Calculated properties

With DFT-PBEsol, we obtain for monoclinic CuCdAlS₃ in Cm, No. 8 a unit-cell volume of 241.3 Å³ and a number of atoms in the cell of 12. With DFT-r2SCAN, we obtain for tetragonal Ca₄Bi₂O in I4̄2d, No. 122 a conventional cell volume (Z = 4) of 992.9 Å³ and a volume per atom of 35.46 Å³. With DFT-PBEsol, we obtain for Ge2Se3 in C2/c a volume of the conventional unit cell (20 atoms) of 456.7 Å³ and a volume per atom of 22.84 Å³. Calculations on monoclinic Th₅Pd₂ in C2/c, No. 15 with DFT-r2SCAN yield a conventional cell volume of 804.4 Å³ and a number of formula units Z of 4.